Calculated properties

crystal  symmetry  theory  result
Zr2TiGa2  Immm  r2SCAN  mean Bader charge (Zr) 1.21 e; mean Bader charge (Ti) 0.77 e; mean Bader charge (Ga) -1.59 e
Sr2CuAsP  Pmmn  r2SCAN+rVV10  mean Bader charge (Sr) 1.42 e; mean Bader charge (Cu) -0.04 e; mean Bader charge (As) -1.41 e; mean Bader charge (P) -1.39 e
Ca2IrO4  P-62m  r2SCAN  mean Bader charge (Ca) 1.56 e; mean Bader charge (Ir) 1.66 e; mean Bader charge (O) -1.19 e
Mg5Pt4Sn  P4/mmm  r2SCAN  mean Bader charge (Mg) 1.61 e; mean Bader charge (Pt) -1.77 e; mean Bader charge (Sn) -0.95 e
Ce3Nd4SmN8  R-3m  r2SCAN  mean Bader charge (Ce) 1.85 e; mean Bader charge (Nd) 1.77 e; mean Bader charge (Sm) 1.82 e; mean Bader charge (N) -1.80 e
TiVSe4  P2/m  r2SCAN+rVV10  mean Bader charge (Ti) 1.68 e; mean Bader charge (V) 1.41 e; mean Bader charge (Se) -0.77 e
Nb8W2Mo  C2/m  r2SCAN  mean Bader charge (Nb) 0.31 e; mean Bader charge (W) -0.90 e; mean Bader charge (Mo) -0.69 e
C14H16O8S  P2_1  r2SCAN+rVV10  mean Bader charge (C) 0.35 e; mean Bader charge (H) 0.11 e; mean Bader charge (O) -1.23 e; mean Bader charge (S) 3.24 e
CaNiSn2  P2_1/m  r2SCAN  mean Bader charge (Ca) 1.41 e; mean Bader charge (Ni) -0.68 e; mean Bader charge (Sn) -0.37 e
La2Ir2Ge2C  C2/m  r2SCAN  mean Bader charge (La) 1.55 e; mean Bader charge (Ir) -0.72 e; mean Bader charge (Ge) -0.35 e; mean Bader charge (C) -0.96 e
C10H11NO4S  P-1  r2SCAN+rVV10  mean Bader charge (C) 0.18 e; mean Bader charge (H) 0.12 e; mean Bader charge (O) -0.87 e; mean Bader charge (N) 0.36 e; mean Bader charge (S) 0.03 e
PuFe2Si2  C2/m  r2SCAN  mean Bader charge (Pu) 1.37 e; mean Bader charge (Fe) -0.05 e; mean Bader charge (Si) -0.63 e
CaLaGa3O7  P21  r2SCAN  mean Bader charge (Ca) 1.65 e; mean Bader charge (La) 2.24 e; mean Bader charge (Ga) 1.89 e; mean Bader charge (O) -1.36 e
Cd3ZnO4  Pmn2_1  r2SCAN  mean Bader charge (Cd) 1.21 e; mean Bader charge (Zn) 1.28 e; mean Bader charge (O) -1.23 e
Cu14AgGa  Amm2  r2SCAN  mean Bader charge (Cu) 0.00 e; mean Bader charge (Ag) -0.24 e; mean Bader charge (Ga) 0.29 e
ScRh2Zn  P4/mmm  r2SCAN  mean Bader charge (Sc) 1.57 e; mean Bader charge (Rh) -0.92 e; mean Bader charge (Zn) 0.27 e